Simulation summary

Crystal & Symmetry & Method & Cell volume (Z = 1) [Å³] \\
\hline
CoPtAl6 & P-6m2 & DFT-PBEsol & 118.2 \\
cobalt monoaluminide (CoAl) & P-6m2 & DFT-PBE & 24.59 \\